In₃N₂As (I4/mmm, #139) was studied in AM05, where its density of states within about 0.2 eV of the Fermi energy equals 0.278 states/eV per atom.

Within PBEsol, the Nb-Ni compound NbNi₂ (Immm, #71) (+3.6% (001) biaxial strain) is found to have a density of states within about 0.2 eV of the Fermi energy of 0.747 states/eV per atom, an average electron speed at the Fermi level of 3.710 10⁵ m/s, an E(ε) − E(0) of 35.31 meV per atom and an average of the two in-plane principal stresses (tension taken as positive) of 11.95 GPa.

Ag3Al (C2/m) was studied in OFR2, where its density of states within about 0.2 eV of the Fermi energy equals 0.273 states/eV per atom.

Within PBEsol, alpha-Ta2C (P-3m1) is found to have a density of states within about 0.2 eV of the Fermi energy of 0.237 states/eV per atom, an average electron speed at the Fermi level of 4.457 10⁵ m/s, a Hill shear modulus of 148.2 GPa, an isotropic Young's modulus in the Voigt–Reuss–Hill (VRH) scheme of 376.3 GPa, a C11 of 495.0 GPa and a C12 of 168.8 GPa.

tungsten cobalt silicide (WCo₃Si₅) (I4̄m2, #119) was studied in AM05, where its density of states within about 0.2 eV of the Fermi energy equals 0.280 states/eV per atom.

The (10-10) surface of BaAu2Sn (R-3m) (8.2 Å film) was studied in r2SCAN, where its density of states within about 0.2 eV of the Fermi energy equals 0.334 states/eV per atom.

Within PBEsol, the Mo-W-Pt compound MoWPt₄ (C2/m, #12) (+1.6% (100) biaxial strain) is found to have a density of states within about 0.2 eV of the Fermi energy of 0.583 states/eV per atom, an E(ε) − E(0) of 14.31 meV per atom and an average of the two in-plane principal stresses (tension taken as positive) of 9.237 GPa.

the Ag-Zn-Ga compound Ag₂Zn₃Ga₃ (R32, #155) was studied in PBEsol, where its density of states within about 0.2 eV of the Fermi energy equals 0.180 states/eV per atom.

Within HSE06, the Nb-Ag-Cu compound NbAgCu₄ (F4̄3m, #216) is found to have a density of states within about 0.2 eV of the Fermi energy of 0.338 states/eV per atom, a Hill shear modulus of 68.58 GPa, an isotropic Young's modulus in the Voigt–Reuss–Hill (VRH) scheme of 178.4 GPa, a C11 of 226.1 GPa, a C12 of 111.0 GPa and a C44 of 77.10 GPa.

Within r2SCAN, the V-Mo-Cr compound V₂MoCr (F4̄3m, #216) (-1.5% (001) biaxial strain) is found to have a density of states within about 0.2 eV of the Fermi energy of 0.859 states/eV per atom, an average electron speed at the Fermi level of 4.996 10⁵ m/s, an E(ε) − E(0) of 7.335 meV per atom and an average of the two in-plane principal stresses (tension taken as positive) of -6.413 GPa.

Within optB86b-vdW, the Nb-V-Mo compound Nb₄VMo (P3̄m1, #164) is found to have a density of states within about 0.2 eV of the Fermi energy of 1.327 states/eV per atom.

The (112̄0) facet of Y-Ni-Zn-Sn compound YNi₄ZnSn₂ (R3̄m, #166) (slab thickness = 8.4 Å) was studied in GAM, where its density of states within about 0.2 eV of the Fermi energy equals 0.716 states/eV per atom.

Within r2SCAN, PdNi2 (C2/m) is found to have a density of states within about 0.2 eV of the Fermi energy of 1.215 states/eV per atom, a spin polarization around the Fermi energy of -79.60 % and a maximum site-projected spin moment of 0.840 μB.

gold gallium phosphide (Au₅GaP) (P4/mmm, #123) was studied in PBEsol, where its density of states within about 0.2 eV of the Fermi energy equals 0.329 states/eV per atom.

Within mTASK, the (100) facet of Ir-Cu compound IrCu (C2/m, #12) (slab thickness = 10.7 Å) is found to have a density of states within about 0.2 eV of the Fermi energy of 1.115 states/eV per atom.

Within WC, the Au-Cu-Li compound AuCu₂Li (I4̄m2, #119) (at the lattice parameters of AuCu₂Mg) is found to have a density of states within about 0.2 eV of the Fermi energy of 0.282 states/eV per atom and an average electron speed at the Fermi level of 9.611 10⁵ m/s.

barium gold copper germanide (BaAuCuGe₂) (I4̄m2, #119) was studied in HSE06, where its density of states within about 0.2 eV of the Fermi energy equals 0.314 states/eV per atom.

the Ni-Au compound NiAu₄ (I4/mmm, #139) was studied in LDA (VWN), where its density of states within about 0.2 eV of the Fermi energy equals 0.491 states/eV per atom.

Within r²SCAN+rVV10, the Zr-Ru-Pt-Zn compound ZrRuPtZn (Pmmm, #47) is found to have a density of states within about 0.2 eV of the Fermi energy of 0.168 states/eV per atom and an average electron speed at the Fermi level of 5.833 10⁵ m/s.

silver copper silicide (Ag₂CuSi) (P4/mmm, #123) was studied in vdW-DF3-opt1, where its density of states within about 0.2 eV of the Fermi energy equals 0.316 states/eV per atom and its average electron speed at the Fermi level equals 9.340 10⁵ m/s.

the U-Pt-In compound UPtIn (P6̄2m, #189) was studied in MS0, where its density of states within about 0.2 eV of the Fermi energy equals 1.131 states/eV per atom, its spin polarization around the Fermi energy equals 58.95 % and its maximum site-projected spin moment equals 2.277 μB.

Within optPBE-vdW, RePd5 (Cmmm) is found to have a density of states within about 0.2 eV of the Fermi energy of 0.993 states/eV per atom.

The (110) facet of Ti-Ru compound Ti₅Ru₃ (P4/mmm, #123) (slab thickness = 10.8 Å) was studied in PBEsol, where its density of states within about 0.2 eV of the Fermi energy equals 0.729 states/eV per atom.

Within rSCAN, TiMnPtIn (F-43m) (on the lattice of TiMnPtAl) (remark: doubtful) is found to have a density of states within about 0.2 eV of the Fermi energy of 0.801 states/eV per atom, an average electron speed at the Fermi level of 3.188 10⁵ m/s, a spin polarization around the Fermi energy of -37.07 % and a maximum site-projected spin moment of 2.547 μB.